First-principles data

With SevenNet-0 (machine-learned potential), we obtain for Ta6PtSn in Pm-3 a cell volume V of 146.5 Å³ and a number of atoms in the cell of 8.
Calculations on tantalum manganese boride (Ta3Mn5B2) in P4/mbm with DFT (PBE) yield a cell volume V (Z = 2) of 236.8 Å³ and a volume per atom of 11.84 Å³.
Calculations on titanium aluminum nitride (TiAl3N4) in P-43m with SevenNet-l3i5 (machine-learned potential) yield a cell volume V (Z = 1) of 89.55 Å³.
Calculations on IrP3O9 in Cc with r2SCAN meta-GGA yield a cell volume V of 1886 Å³, a number of atoms in the cell of 156 and a volume per atom of 12.09 Å³.
Calculations on Cd3Zn2TeSe4 in Imm2 with r2SCAN meta-GGA yield a cell volume V (20 atoms) of 545.0 Å³.
With revPBE, we obtain for tungsten vanadium nitride (WVN2) in P3m1 a cell volume V (4 atoms) of 46.28 Å³.
Calculations on TlSnF3 in Pm-3m with r2SCAN meta-GGA yield a cell volume V (Z = 1) of 100.7 Å³.
Calculations on Mn2CrAl in Fm-3m with r2SCAN meta-GGA yield a cell volume V of 231.4 Å³ and a number of atoms in the cell of 16.
Calculations on indium aluminum antimonide (In4AlSb5) in I-4m2 with HSE06 hybrid DFT yield a cell volume V of 676.9 Å³ and a number of atoms in the cell of 20.
Calculations on Mg4Cd4Te3SSe4 in P1 with DFT (PBEsol) yield a cell volume V of 369.8 Å³, a number of formula units Z of 1 and a volume per atom of 23.11 Å³.
With r2SCAN meta-GGA, we obtain for BaH2SI2 in Pnma a cell volume V (24 atoms) of 702.0 Å³.
With r2SCAN meta-GGA, we obtain for intermetallic Cr3MnGa2 in P4mm a cell volume V of 83.64 Å³, a number of formula units Z of 1 and a volume per atom of 13.94 Å³.
Calculations on CoNb2O6 in Pbcn with RPBE yield a cell volume V (Z = 4) of 429.5 Å³ and a volume per atom of 11.93 Å³.
Calculations on Ti6ReMoNi4 in I4/mmm with HSE06 hybrid DFT yield a cell volume V (Z = 2) of 336.9 Å³.
With r2SCAN meta-GGA, we obtain for intermetallic SrErZn4 in P6/mmm a cell volume V (6 atoms) of 131.7 Å³.
With Stillinger-Weber (force field), we obtain for cadmium zinc sulfide (Cd4ZnS5) in Cm a cell volume V of 474.8 Å³ and a number of formula units Z of 2.
With r2SCAN meta-GGA, we obtain for yttrium copper oxide (YCu6O8) in Fm-3m a cell volume V of 784.8 Å³ and a number of atoms in the cell of 60.
With r2SCAN meta-GGA, we obtain for iridium platinum boride (Ir3Pt2B3) in P3m1 a cell volume V of 95.04 Å³, a number of atoms in the cell of 8 and a volume per atom of 11.88 Å³.
With r2SCAN meta-GGA, we obtain for zirconium germanide (Zr5Ge4) in P41212 a cell volume V of 695.5 Å³ and a number of formula units Z of 4.
Calculations on SiO2 in P212121 with PET-OMat-S (machine-learned potential) yield a cell volume V (Z = 8) of 367.1 Å³.
Calculations on holmium manganese oxide (HoMnO3) in P63cm with rVV10 yield a cell volume V of 377.4 Å³ and a number of atoms in the cell of 30.
With r2SCAN meta-GGA, we obtain for ruthenium vanadium germanide (Ru2VGe) in Fm-3m a cell volume V (16 atoms) of 214.1 Å³ and a volume per atom of 13.38 Å³.
Calculations on BaGe7P12 in R-3 with r2SCAN meta-GGA yield a cell volume V (hexagonal axes) of 1409 Å³, a number of atoms in the cell of 60 and a volume per atom of 23.49 Å³.
With PBE+D3(BJ), we obtain for NbWP2Cl2 in P-6m2 a cell volume V (6 atoms) of 103.2 Å³ and a volume per atom of 17.20 Å³.